Computed values

Within DFT-HSE06, the niobium-vacancy pair (Nb_Mo–v_Mo) in 2H-MoS2 [P6_3/mmc] (remark: Nb_Mo–v_Mo(-3) may not be converged; shallow levels aren't counted) is found to have a lowest stable charge of -3 e.